Calculated properties

Formula	Space group	Case	Method	Relative volume change [%]
Ca3 In1 Ni8	R3m	at 15 GPa	r2SCAN	-9.903
stannite copper zinc germanium selenide	-	at 0.5 GPa	r2SCAN	-0.700
At2 Cl2 Cs2 Sn1	I4/mmm	at 2 GPa	HSE06	-10.85
C2 Co4 Cu1 Fe1 Sc2	I4/mmm	at 8 GPa	r2SCAN	-3.394